Computed values

Formula  Space group  Theory  Result
BeCsCuS2  #67  r²SCAN shifted to the HSE06 gap  RI at 589 nm (along a) 2.33; refractive index at 589 nm for light polarized along b 2.10; refractive index at 589 nm for light polarized along c 2.26
BiCu2LaO2Se2  #99  r²SCAN shifted to the HSE06 gap + spin-orbit coupling  n⊥c (λ = 589 nm) 3.55; refractive index at 589 nm for light polarized along c 3.28
In2ORb2Sb2  #12  r²SCAN+rVV10 shifted to the HSE06 gap  refractive index at 589 nm nearly normal to the bc plane 2.86; refractive index at 589 nm at 10° to the c axis 3.46; refractive index at 589 nm for light polarized along b 4.38
InSbSe5Sr2  #36  r²SCAN+rVV10 shifted to the HSE06 gap  RI at 589 nm (along a) 3.60; refractive index at 589 nm for light polarized along b 3.10; refractive index at 589 nm for light polarized along c 3.63
Ag4P10Pb  #160  r²SCAN shifted to the HSE06 gap  n⊥c (λ = 589 nm) 4.41; refractive index at 589 nm for light polarized along c 4.09
INdO  #129  r²SCAN+rVV10 shifted to the HSE06 gap  n⊥c (λ = 589 nm) 2.23; refractive index at 589 nm for light polarized along c 2.11
Cl2IU  #63  r²SCAN+rVV10 shifted to the HSE06 gap  RI at 589 nm (along a) 2.37; refractive index at 589 nm for light polarized along b 2.37; refractive index at 589 nm for light polarized along c 2.18
Li2CuBr2Cl  Cmc21  r²SCAN shifted to the HSE06 gap  RI at 589 nm (along a) 1.77; refractive index at 589 nm for light polarized along b 1.76; refractive index at 589 nm for light polarized along c 1.77
MnAu2(CN)8·8H2O  #2  r²SCAN+rVV10 shifted to the HSE06 gap  refractive index at 589 nm for light polarized at 12° to a 1.49; refractive index at 589 nm in a direction 10° from the b axis 1.66; refractive index at 589 nm at 26° to the c axis 1.72